{"formula": "W(110)/ZnTiO₃(0001) (ilmenite structure) stack", "xc": "r2SCAN+rVV10", "remark": "this method failed a lab check: a work of adhesion's change between two substrates", "ideal work of separation [J m⁻²]": 1.59, "work of adhesion (lesser of the work of separation and twice the metal surface energy) [J m⁻²]": 1.59, "contact angle θ [°]": 126}
{"formula": "RaMn(AsO₄)₂", "sg": "#12", "xc": "r2SCAN+U shifted to the HSE06 gap", "real part of the refractive index at 589 nm with the electric field 26° off the a axis": 1.96, "refractive index n_b at 589 nm": 1.98, "RI at 589 nm (21° from the c axis)": 2.00}
{"formula": "NbPd₂Te₃", "sg": "#11", "xc": "r2SCAN+rVV10", "Pd-4d N(E_F) per eV per Pd atom": 0.36, "Nb-4d N(E_F) per eV per Nb atom": 0.56, "Te-5s N(E_F) per eV per Te atom": 0.009, "Te-5p N(E_F) per eV per Te atom": 0.46}
{"formula": "amorphous Ge25Se38Te37", "xc": "r2SCAN+rVV10", "remark": "a learned potential made the glass; this method failed its lab check; its conductivities tend to be low", "thermal conductivity (Allen-Feldman, 300 K) [W m⁻¹ K⁻¹]": 0.122, "thermal diffusivity at 300 K [mm²/s]": 0.102}
{"formula": "Zr3Ni2", "sg": "P4/mbm", "xc": "r2SCAN", "Re(ε) at 633 nm": -5.2, "imaginary part of the dielectric function at 633 nm": 20}
{"formula": "2Ha-TaSe₂", "xc": "r2SCAN+D4", "remark": "the magnetic order is undecided", "largest atomic magnetic moment [μB]": 0.40, "absolute spin polarisation at the Fermi level [%]": 37}
{"formula": "Ti6C3O2", "sg": "C2/m", "xc": "r2SCAN", "V_zz(O) [×10²¹ V/m²]": -0.61, "EFG asymmetry (O)": 0.01, "O quadrupolar coupling constant C_Q (absolute value) [MHz]": 0.375, "highest zero-field quadrupole resonance frequency of the O nuclei [MHz]": 0.113}
{"formula": "CuZrF₆", "sg": "#2", "xc": "GW (G0W0 from r2SCAN)", "quasi-particle pole strength at the valence band top": 0.72, "Z_CBM": 0.72}
{"formula": "Ag2Cu2TiTe4", "sg": "I-42m", "case": "-1.5% biaxial strain in the (001) plane", "xc": "PET-MAD-S 1.6 (machine-learned potential)", "softest optical mode frequency at q = 0 (negative if unstable) [1/cm]": 41.78}
{"formula": "Y3Ag2Ga9", "sg": "Immm", "xc": "r2SCAN", "interband contribution to ε_2 at 3 eV": 19, "interband contribution to ε_2 at 5 eV": 6.8}
{"formula": "P21/c Pb2O3(100) on F-43m GaAs(110)", "xc": "r2SCAN+rVV10", "ideal work of separation [J m⁻²]": 1.08, "minimum atom–atom distance between film and substrate [Å]": 1.75, "interface dipole Δ [eV]": 0.17}
{"formula": "FeMn4", "sg": "I4/m", "xc": "PBEsol+SOC", "remark": "not the ground state; doubtful", "density of electronic states g(E) within roughly 0.2 eV on either side of the Fermi level [states/eV per atom]": 1.556}
{"formula": "Sc₂O₃", "sg": "#206", "case": "interstitial zinc (Znᵢ) diffusion, bixbyite, charge state +2", "xc": "r2SCAN", "E_m (3D) [eV]": 0.77}
{"formula": "Ta3WAs4", "sg": "Cc", "xc": "BLYP", "density of electronic states g(E) within roughly 0.4 eV on either side of the Fermi level [states/eV per atom]": 0.414}
{"formula": "CoCrO3", "sg": "R-3", "xc": "HSE06", "calculated smallest direct gap [eV]": 3.83}
{"formula": "BeZn₄Se₃Te₂", "sg": "#44", "case": "-0.5% uniaxial strain along [010]", "xc": "r2SCAN+SOC", "volume per atom [Å³ per atom]": 23.8}
{"formula": "YGa₆AlN₈", "sg": "#111", "xc": "GFN1-xTB (tight binding)", "softest optical mode frequency at q = 0 (negative if unstable) [1/cm]": 56.15}
{"formula": "cristobalite-like GeSe2", "sg": "I-42d", "xc": "G0W0 from r2SCAN", "calculated electronic energy gap E_g in the G0W0 approximation [eV]": 2.77, "experimental value": "GeSe2 (amorphous): optical gap = 2.2 eV (optical absorption)"}
{"formula": "C15 ZrFe₂", "xc": "RPBE", "compression modulus [GPa]": 134, "experimental value": "bulk modulus = 148.2 GPa (C15 Laves, polycrystal, corrected for porosity, ultrasonic pulse-echo)"}
{"formula": "Ni₈B₂As", "sg": "#12", "xc": "r2SCAN", "ρλ along the worst axis [×10⁻¹⁶ Ω m²]": 17.5}
{"formula": "CaLa₂GaO", "sg": "#123", "xc": "r2SCAN", "density of states at the Fermi level [per eV per atom]": 0.47}
{"formula": "WPd₆Pt", "sg": "#38", "xc": "r2SCAN", "DOS at E_F with SOC [per eV per atom]": 0.67}
{"formula": "YCdInS₄", "sg": "#74", "xc": "r2SCAN", "V_zz(Y) [×10²¹ V/m²]": 2.31, "EFG asymmetry (Y)": 0.40, "V_zz(Cd) [×10²¹ V/m²]": -0.176, "EFG asymmetry (Cd)": 0.82, "V_zz(In) [×10²¹ V/m²]": -1.49, "EFG asymmetry (In)": 0.32}
{"formula": "Rb2NiH4", "sg": "I4/mmm", "xc": "HSE06", "calculated E_gap [eV]": 2.96}
{"formula": "K₂PbSe₂O₈", "sg": "#166", "case": "-2.4% biaxial strain in the (11-20) plane", "xc": "r2SCAN", "softest optical mode frequency at q = 0 (negative if unstable) [1/cm]": 12.36, "mean clamped-ion dielectric constant": 3.125, "polarization-averaged long-wavelength refractive index": 1.768}
{"formula": "Zr₂SiGeO₈", "sg": "#119", "xc": "r2SCAN+D3(BJ)-ATM", "remark": "without LO-TO splitting", "highest phonon wavenumber at q = 0 (without LO–TO splitting) [1/cm]": 980}
{"formula": "Cu₂CdGeTeS₃", "sg": "#8", "case": "indium at the cadmium position, in the growth that favours it most", "xc": "r2SCAN with HSE06 band edges", "E_f(q = +1, E_F = E_VBM) [eV]": -0.24, "E_f(q = 0, E_F = E_VBM) [eV]": 0.95, "E_f(q = -1, E_F = E_VBM) [eV]": 2.48}
{"formula": "Mg₉Si₅", "sg": "#176", "case": "at 600 K", "xc": "r2SCAN", "third-order anharmonic force in classically sampled thermal configurations as a percent of the harmonic force": 29, "4ph percentage of the scattering rate of heat-carrying modes": 11, "tunnelling contribution as a percentage of thermal conductivity": 38}
{"formula": "La₃CuSnS₇", "sg": "#173", "case": "neutral tin monovacancy, Sn-rich", "xc": "r2SCAN", "change in total magnetic moment [μB]": 0.0}
{"formula": "SrMg₃O₄", "sg": "#65", "xc": "r2SCAN", "Hill shear modulus [GPa]": 84.34, "modulus of elasticity (Hill average) [GPa]": 210.2, "isotropic Poisson ratio (VRH)": 0.246, "polycrystalline longitudinal elastic wave velocity v_l [km/s]": 7.802, "aggregate shear-wave velocity V_S [km/s]": 4.528}
{"formula": "Ca₂RhHfO₆", "sg": "#14", "case": "at 600 K", "xc": "r2SCAN", "frequency at 50% cumulative lattice thermal conductivity [1/cm]": 65, "frequency at 90% cumulative lattice thermal conductivity [1/cm]": 188}
{"formula": "RbNa₂AgO₂", "sg": "#58", "xc": "r2SCAN", "mean clamped-ion dielectric constant": 3.435, "polarization-averaged long-wavelength refractive index": 1.853}